DFT results

1. Sr2Pt5Zn5 [Pmmm]: r²SCAN mean Bader basin volume (Sr) 18.0 Å³, mean Bader basin volume (Pt) 22.2 Å³, mean Bader basin volume (Zn) 14.5 Å³
2. TiFeRhPt [I-4m2]: r²SCAN wavelength (dip in reflectance) 460 nm, reflectance (dip in reflectance) 56 %
3. PdPtF6 [R-3]: r2SCAN and HSE06 static dielectric constant 5.0
4. Sc2NiPt2 [Immm]: r²SCAN magnetisation 0.025 T, spin polarisation at Fermi level -9 %
5. CsKNaAs [P-3m1]: HSE computed least direct gap 0.90 eV, computed band gap with spin-orbit coupling 0.83 eV
6. Cs2BaThS4 [P2/m]: r2SCAN+rVV10 quadrupole coupling size (Th) 1836 MHz, highest NQR line (Th) 507 MHz
7. LiHo3GeS7 [P63]: r²SCAN electronic permittivity by r2SCAN 6.63
8. Fm-3m CeO2(111)/P-3m1 La2O3(0001) heterojunction: r2SCAN+rVV10 with HSE06 band edges valence offset (film less substrate) 0.28 eV, conduction offset (film less substrate) -1.52 eV
9. La2Co3RhAs4 [P-4m2]: r²SCAN band centre from the Fermi level (filled shells, Rh 4d) -2.62 eV, electrons per atom (filled shells, As 4s) 1.5, band centre from the Fermi level (filled shells, As 4s) -11.64 eV, electrons per atom (filled shells, As 4p) 3.6, band centre from the Fermi level (filled shells, As 4p) -4.03 eV
10. Li4Ca3Si2N6 [C2/m], no spin: r²SCAN volume 11.2 Å³/atom
11. Re4FeAlB2 [P-6m2]: r²SCAN bulk modulus 269 GPa
12. W2IrRh, (110) film, about 8 Å thick, with Co for the outermost Rh: HSE (remark: doubtful) work function 4.62 eV